Within r2SCAN+rVV10, niobium phosphide (001) (I41md) on top of germanium dioxide (01-11) (P3121), fit 2 is found to have a shortest distance across the interface of 2.13 Å.
The 119Sn Mössbauer effect in Sr2Ni3Sn2 intermetallic (space group #51) was studied in DFT (r2SCAN), where its average isomer shift relative to CaSnO3 or SnO2 equals 1.70 mm/s.
Within r2SCAN+rVV10 with HSE06 band edges, P42/mnm IrO2(100) on Pbcn AlTaO4(010) (remark: this method failed a lab check: a barrier's change between two metals on one substrate) is found to have a barrier height ΦBn of 2.61 eV and a barrier height ΦBp of 2.38 eV.
YPt7 (space group Fm-3m) was studied in DFT (r2SCAN), where its absorption cross section per particle volume (C_abs/V) for a small sphere immersed in water, 400 to 700 nm equals 19 μm²/μm³ and its absorption cross section per particle volume (C_abs/V) for a small sphere immersed in water, 700 to 1350 nm equals 2.8 μm²/μm³.
Within DFT-PBEsol, tungsten zirconium silicide (WZrSi2) (space group #11) is found to have a softest optical mode frequency at q = 0 (negative if unstable) of 116.6 cm^-1, an electron-phonon coupling strength λ of 0.615 and an electron mean free path at 300 K of 5.165 nm.
La16Ir15SbO48 (space group P-1) was studied in r2SCANh, where its E_form equals -2.27 eV/atom.
Within SevenNet-0 (machine-learned potential), Ba1 H1 Li2 P1 (space group #63) is found to have a softest optical mode frequency at q = 0 (negative if unstable) of 55.66 cm^-1.
Fr3PuO4(OH)2·3H2O (space group #15) was studied in r2SCAN+U, where its valence band edge splitting ΔEv between spin channels equals 0.18 eV and its width of the fully spin-polarized energy window above the CBM equals 0.09 eV.